Calculations on HfTi3Si3Ge (Pm) with GGA-PBEsol yield a unit cell volume of 123.4 Å³, a number of atoms in the cell of 8 and a volume per atom of 15.43 Å³.

With r2SCAN meta-GGA, we obtain for Ta2Br (C2/m) a unit cell volume (Z = 2) of 116.4 Å³ and a volume per atom of 19.39 Å³.

Calculations on Pd3Li (Pm-3m) with GGA-PBEsol yield a unit cell volume (Z = 1) of 55.85 Å³.

Calculations on PrSCl (P4/nmm) with GGA-PBEsol yield a unit cell volume of 129.4 Å³ and a number of formula units Z of 2.